Computed values

Formula	Symmetry	System	Theory	Remark	Result
Ruddlesden–Popper Sr3V2O7	I4/mmm	-	r²SCAN+U with independent particles and r²SCAN+U's gap, at long wavelengths	-	long-wavelength birefringence in the independent-particle approximation 0.172; index of refraction n(λ → ∞) at the independent-particle level 2.36
TiZr2Zn3	P4/mmm	-	PET-OMat-S (machine-learned potential)	-	Voigt–Reuss–Hill shear modulus 42.90 GPa; polycrystalline Young's modulus (Hill) 113.4 GPa; elastic stiffness constant C11 130.3 GPa; elastic stiffness constant C12 94.65 GPa; elastic stiffness constant C13 93.23 GPa; elastic stiffness constant C33 134.1 GPa
MnPd2O6	P-31m	at T = 600 K	r²SCAN+rVV10	-	median speed of the phonons responsible for heat conduction along the hardest heat-flow direction 1.4 km/s; median heat-carrier lifetime in the least thermally conductive direction 19 ps
Ca5Al2P6	Pbam	P vacancy, site 4h at 0.01 0.41 0.5	DD-RSH-CAM	further charges may be stable	E(1+/0) - E_VBM 0.76 eV; E_CBM - E(1+/0) 0.53 eV; E(0/1-) - E_VBM 1.03 eV; E_CBM - E(0/1-) 0.26 eV